DFT results

Crystal, Space group, experiment, Method, Result
Na3PO4, Pnma, "Na3PO4 (tetragonal, P-421c): standard entropy = 173.8 J/(mol K) (298 K)", "a learned potential, harmonic, on a structure that the potential relaxed and DFT didn't", zero-point energy from a machine-learned potential 72.8 meV atom⁻¹; vibrational entropy at 298 K from a machine-learning potential 175.2 J/(mol K)
Ru₄Al₃Si, "Im3̄m, no. 229", -, PBEsol, isotropically averaged linear thermal expansion coefficient (TEC) at 300 K 7.994 10⁻⁶/K; thermodynamic Grüneisen parameter γ_th at 300 K 1.974; constant-pressure heat capacity at 300 K 182.16 J/(mol K); entropy at 298.15 K 196.16 J/(mol K)